r2SCAN gives CuBe2GaTe4 in I-42m a slope of the VB edge energy vs. temperature at T = 300 K in a fixed cell of 0.05 meV/K, a VBM ZPR (fixed lattice) of 14 meV and a VB edge energy shift ΔE_v at 300 K excluding lattice expansion of 23 meV.

r2SCAN gives W3MoS8 in P-6m2 a temperature coefficient of the conduction band edge at 300 K (fixed lattice) of -0.19 meV/K, a CBM ZPR (fixed lattice) of -37 meV and an electron–phonon renormalisation of the conduction band minimum at 300 K with fixed lattice parameters of -73 meV.

r2SCAN gives SrCaZnAs2 in Cmc21 a temperature coefficient of the conduction band edge at 300 K (fixed lattice) of -0.12 meV/K, a CBM ZPR (fixed lattice) of -28 meV and an electron–phonon renormalisation of the conduction band minimum at 300 K with fixed lattice parameters of -53 meV.